FeP2O7 (P21/m) / HSE / theoretical band gap in one spin channel: 8.01 eV
YMn2Se4 (Cmcm) / HSE / theoretical band gap in one spin channel: 1.53 eV
Ni3O2(BO3) (P2/m) / HSE / theoretical band gap in one spin channel: 3.77 eV
Ba2AgIrO6 (Fm-3m) / HSE / theoretical band gap in one spin channel: 3.97 eV
Sr2MnScSe5 (Cmc2_1) / HSE / theoretical band gap in one spin channel: 2.54 eV
Ba5Ca2Nb3O15 (I4/m) / HSE / theoretical band gap in one spin channel: 4.60 eV
ScNb2O6 (P2_1/c) / HSE / theoretical band gap in one spin channel: 4.38 eV
Mn2NbSe6 (C2/m) / HSE / theoretical band gap in one spin channel: 0.45 eV